Calculated properties

formula, space group, method, result
SnWF5, C2/c, r²SCAN+U, me* at 18° from a 0.65 m_0; electron mass 18° off the ab-plane normal 0.66 m_0; effective electron mass in the b direction 0.79 m_0
Pb₅Ti₅O₁₄, #1, r²SCAN+U, electron effective mass me* at 12° to [11̄0] 1.2 m_0; electron m* at 13° relative to the c axis 1.9 m_0